With HSE06 + spin-orbit coupling, we obtain for Cd3Te2S [P3m1] an intrinsic Seebeck coefficient at 600 K with DOS scattering of -572 μV K⁻¹ and an intrinsic Seebeck coefficient at 900 K with DOS scattering of -396 μV K⁻¹.

With r²SCAN + spin-orbit coupling, we obtain for Mo2SeS3 [P-6m2] (remark: The undoped crystal's own electrons and holes change the coefficient by 10 μV/K or more up to 10¹⁹ per cm³ at 900 K, and the second set's often at heavier doping and lower temperature too. Those values hang on the gap, and on giving electrons and holes the same relaxation time. r2SCAN usually makes a gap too narrow) an intrinsic Seebeck coefficient at 900 K with DOS scattering of 65 μV K⁻¹.

With r²SCAN + spin-orbit coupling, we obtain for Cs2SnAs2 [Ibam] (remark: The undoped crystal's own electrons and holes change the coefficient by 10 μV/K or more up to 10¹⁸ per cm³ at 900 K, and the second set's often at heavier doping and lower temperature too. Those values hang on the gap, and on giving electrons and holes the same relaxation time. r2SCAN usually makes a gap too narrow. HSE06 gives these bands a gap of 1.68 eV) an intrinsic Seebeck coefficient at 900 K with DOS scattering of 204 μV K⁻¹.

With HSE06 + spin-orbit coupling, we obtain for GaAlTe3 [Cc] an intrinsic Seebeck coefficient at 600 K with DOS scattering of -594 μV K⁻¹ and an intrinsic Seebeck coefficient at 900 K with DOS scattering of -481 μV K⁻¹.